Computed values

1. Ba4SeS3 (space group P2/m), at 300 K: r²SCAN+rVV10 lattice thermal conductivity within one 100 nm grain (a) 2.2 W/(m K), lattice thermal conductivity within one 100 nm grain (b) 2.5 W/(m K), lattice thermal conductivity within one 100 nm grain (c) 2.7 W/(m K)
2. Ca4RhO6 (space group #167), T/K = 300: r2SCAN lattice thermal conductivity within one 100 nm grain (a) 3.0 W/(m K), lattice thermal conductivity within one 100 nm grain (b) 3.0 W/(m K), lattice thermal conductivity within one 100 nm grain (c) 4.9 W/(m K)
3. Bi2NiAlO6 (space group R3), at 300 K: r²SCAN+U lattice thermal conductivity within one 100 nm grain (a) 2.9 W/(m K), lattice thermal conductivity within one 100 nm grain (b) 2.9 W/(m K), lattice thermal conductivity within one 100 nm grain (c) 2.4 W/(m K)
4. CuAl2O4 (space group #8), T/K = 600: r2SCAN lattice thermal conductivity within one 100 nm grain (a) 2.6 W/(m K), lattice thermal conductivity within one 100 nm grain (b) 2.6 W/(m K), lattice thermal conductivity within one 100 nm grain (c) 2.1 W/(m K)
5. Co2TeO6 (space group #136), T/K = 600: r²SCAN+U lattice thermal conductivity within one 100 nm grain (a) 10 W/(m K), lattice thermal conductivity within one 100 nm grain (b) 10 W/(m K), lattice thermal conductivity within one 100 nm grain (c) 15 W/(m K)
6. Mg2ZnN2 (space group I4/mmm), at 600 K: r2SCAN lattice thermal conductivity within one 100 nm grain (a) 5.8 W/(m K), lattice thermal conductivity within one 100 nm grain (b) 5.8 W/(m K), lattice thermal conductivity within one 100 nm grain (c) 6.8 W/(m K)
7. CdBeTe2 (space group #8), T/K = 600: r²SCAN+rVV10 lattice thermal conductivity within one 100 nm grain (a) 1.1 W/(m K), lattice thermal conductivity within one 100 nm grain (b) 2.1 W/(m K), lattice thermal conductivity within one 100 nm grain (c) 1.6 W/(m K)
8. BaCa3Ge2 (space group Pmc21), at 300 K: r2SCAN lattice thermal conductivity within one 100 nm grain (a) 0.79 W/(m K), lattice thermal conductivity within one 100 nm grain (b) 0.62 W/(m K), lattice thermal conductivity within one 100 nm grain (c) 0.72 W/(m K)
9. BiMgO3 (space group #146), T/K = 300: r2SCAN lattice thermal conductivity within one 100 nm grain (a) 2.3 W/(m K), lattice thermal conductivity within one 100 nm grain (b) 2.3 W/(m K), lattice thermal conductivity within one 100 nm grain (c) 2.1 W/(m K)
10. SrLaMnTaO6 (space group #7), T/K = 300: r²SCAN+U lattice thermal conductivity within one 100 nm grain (a) 2.2 W/(m K), lattice thermal conductivity within one 100 nm grain (b) 1.9 W/(m K), lattice thermal conductivity within one 100 nm grain (c) 2.2 W/(m K)
11. CuGa2AsTe2 (space group #119), T/K = 300: r²SCAN+rVV10 lattice thermal conductivity within one 100 nm grain (a) 7.8 W/(m K), lattice thermal conductivity within one 100 nm grain (b) 7.8 W/(m K), lattice thermal conductivity within one 100 nm grain (c) 3.8 W/(m K)
12. MnGa2TeO8 (space group #65), T/K = 600: r²SCAN+U lattice thermal conductivity within one 100 nm grain (a) 8.0 W/(m K), lattice thermal conductivity within one 100 nm grain (b) 4.1 W/(m K), lattice thermal conductivity within one 100 nm grain (c) 9.4 W/(m K)